{"compound": "Ti12Zr3PdPb16O48", "space_group": "P4mm", "method": "HSEsol", "volume of the unit cell [Å³]": 1016, "number of atoms in the cell": 80}